Computed values

PBE run on Li4Cd2PbSn [R-3m, no. 166] finished: unit cell volume (hexagonal axes, Z = 3) = 469.8 Å³, volume per atom = 19.57 Å³
r2SCAN+U+rVV10 run on tin(IV) selenite (Sn(SeO3)2) [P-3, no. 147] finished: cell volume V (Z = 1) = 129.8 Å³, volume per atom = 14.42 Å³
r²SCAN run on Sc4Ir3Zn [I4/mmm, no. 139] finished: cell volume V = 270.9 Å³, number of atoms in the cell = 16, volume per atom = 16.93 Å³
LDA run on rock-salt SrTe [Fm-3m] finished: unit-cell volume = 279.7 Å³, number of formula units Z = 4
r²SCAN run on Ba2Sc5In3O2 [I4/mmm, no. 139] finished: unit cell volume (24 atoms) = 571.0 Å³
r²SCAN run on Ca3Al2P4 [C2/c, no. 15] finished: volume of the conventional unit cell (Z = 4) = 801.4 Å³, volume per atom = 22.26 Å³
r²SCAN run on SrCuGa2Al [I-4m2, no. 119] finished: volume of the conventional unit cell = 197.1 Å³, number of formula units Z = 2
r2SCAN+rVV10 run on TaV2Se4S2 [P3m1, no. 156] finished: volume of the conventional unit cell = 187.4 Å³, number of atoms in the cell = 9
r²SCAN run on KAgZrS3 [P2_1/m, no. 11] finished: unit cell volume (Z = 2) = 285.2 Å³
r2SCAN+rVV10 run on Tl2SiS3 [P-1] finished: conventional cell volume (12 atoms) = 310.0 Å³
rigid-ion Morse (force field) run on Zr2SnGeO8 [P2/m] finished: volume of the conventional unit cell = 140.6 Å³, number of formula units Z = 1
PBEsol run on BaAg2SiS3Se [Cmc21] finished: cell volume V = 732.6 Å³, number of atoms in the cell = 32
PBE run on LaBiAl2O6 [R32, no. 155] finished: cell volume V (hexagonal axes) = 334.8 Å³, number of atoms in the cell = 30
PET-OMAD-S (machine-learned potential) run on K2TlGaSe6 [Cm, no. 8] finished: unit cell volume (20 atoms) = 547.7 Å³
PBEsol run on VTa2SiC4 [R3m] finished: conventional cell volume (hexagonal axes) = 236.6 Å³, number of formula units Z = 3
PET-MAD-S 1.6 (machine-learned potential) run on Ba2MgH6 [Fm-3m, no. 225] finished: volume of the unit cell (36 atoms) = 530.1 Å³